| Compound | Symmetry | Case | Method | Mean electron mass [m_e] |
|---|---|---|---|---|
| orthorhombic NaCuPO4 | P212121 | - | r²SCAN | 27.00 |
| tetragonal Cs4TeSe | P4/mmm | - | r2SCAN+rVV10 | 0.35 |
| triclinic Li2HgSiSeTe3 | P1 | - | GGA-PBEsol | 0.22 |
| cubic Cs3RbBr4 | Im-3m | - | LDA | 0.32 |
| monoclinic SrBi2O4 | C2/m | at 3 gigapascals | LDA | 0.43 |
| orthorhombic LiCu2O2 | Pnma | - | r²SCAN | 3.70 |
| monoclinic K3NaCu2As2 | Pm | - | GGA-PBEsol | 0.31 |
| orthorhombic SrCeS3 | Pnma | - | r²SCAN | 37.00 |
| tetragonal Fr3PtH5 | P4/mbm | - | r2SCAN+rVV10 | 0.75 |
| monoclinic CdBe2F6 | C2/c | - | r²SCAN | 0.75 |
| monoclinic CaSn(AsO4)2 | C2/m | - | r²SCAN | 0.47 |
| Ca3PuHf2N6 | C2/m | - | r²SCAN | 0.34 |
| monoclinic C13H9CoNO5 | C2/c | - | r2SCAN+rVV10 | 3.90 |
| monoclinic In2AlTeSe2 | Cm | (001)-plane biaxial strain: -1% | rev-vdW-DF2 | 0.11 |
| C17H13N3O2S | P-1 | - | r2SCAN+rVV10 | 5.10 |
| tetragonal Na3ZnH5 | I4/mcm | - | r²SCAN | 0.87 |
| BaPuO4 | Pbcm | - | r²SCAN | 5.70 |
| Tl2SrPuSe4 | P2/m | - | r2SCAN+rVV10 | 14.00 |
| tetragonal AgCuIn2S4 | I-42m | - | r²SCAN | 0.11 |
| monoclinic In4(P2S6)3 | P21/c | - | r2SCAN+rVV10 | 0.42 |
| triclinic K4PbO4 | P-1 | - | r²SCAN | 0.59 |
| orthorhombic AlSi8As | Pmn21 | - | HSE06 with spin-orbit coupling where it matters, over all directions | 0.33 |
| calcite-type gallium orthoborate | R-3c | - | r²SCAN | 0.59 |
| orthorhombic GaSF | Pnnm | sheet, layer count 4 | r²SCAN | 0.32 |